Calculated properties

formula, symmetry, functional, remark, result
MgPt4PdSb, P4/mmm, PET-OMat-S (machine-learned potential), -, unit cell volume 121.3 Å³; number of atoms in the cell 7; volume per atom 17.32 Å³
ordered Al0.8In0.2As0.6Sb0.4, Cm, PBEsol, -, unit cell volume 525.7 Å³; number of atoms in the cell 20
Sn2Pb2Ag, Ccc2, PET-OMAD-S (machine-learned potential), -, unit cell volume 532.1 Å³; number of atoms in the cell 20
Al3AuRu2, Cmmm, r2SCAN, -, unit cell volume 166.6 Å³; number of formula units Z 2; volume per atom 13.88 Å³
ScNi2Al, P4/mmm, mBEEF, -, unit cell volume (Z = 1) 54.48 Å³
Ca9As2S6, P-31m, r2SCAN, -, unit cell volume 439.5 Å³; number of formula units Z 1
NiHgGa, P42/mmc, SCAN+rVV10, -, unit cell volume 101.5 Å³; number of formula units Z 2
SrAs2S4, P1, MACE-MPA-0 (machine-learned potential), -, unit cell volume 191.6 Å³; number of atoms in the cell 7
α-Ti, P6_3/mmc, PBE, -, unit cell volume (2 atoms) 34.82 Å³
epsilon-FeSi, -, AM05, -, unit cell volume (8 atoms) 84.96 Å³
Ru2PtNiGe4, Pm, PBEsol, -, unit cell volume 234.0 Å³; number of formula units Z 2
MoSi2-type CuHf2, -, "MACE-MPA-0 (a learned potential that was trained on PBE), at its own relaxed structure and not DFT's", -, unit cell volume 112.9 Å³; number of formula units Z 2
CsNa(OH)2·4H2O, P4mm, r2SCAN+rVV10, -, unit cell volume (18 atoms) 165.4 Å³
In3AuSr, I4mm, r2SCAN, -, unit cell volume (Z = 2) 263.9 Å³
SnCo4Th, F-43m, r2SCAN, -, unit cell volume 380.4 Å³; number of formula units Z 4
PtTa, P4/nmm, r2SCAN, -, unit cell volume 66.80 Å³; number of formula units Z 2; volume per atom 16.70 Å³
LaCoAg, Pmma, r2SCAN, -, unit cell volume 136.9 Å³; number of atoms in the cell 6
RuLuSi, P4/nmm, r2SCAN, -, unit cell volume (6 atoms) 109.7 Å³; volume per atom 18.29 Å³
Ru5Ta2W, Fmm2, r2SCAN, -, unit cell volume 477.1 Å³; number of formula units Z 4
Ruddlesden–Popper Sr3V2O7, I4/mmm, PBEsol, doubtful, unit cell volume (Z = 2) 289.9 Å³
Pb7Sr2O16, R-3, r2SCAN, -, unit cell volume (hexagonal axes) 1058 Å³; number of atoms in the cell 75
ReMoSi3, I4mm, r2SCAN, -, unit cell volume 132.4 Å³; number of atoms in the cell 10
SbBP2, P3m1, PBEsol, -, unit cell volume (4 atoms) 68.99 Å³; volume per atom 17.25 Å³
Al3CuLa4O12, Im-3m, r2SCAN, -, unit cell volume 440.8 Å³; number of formula units Z 2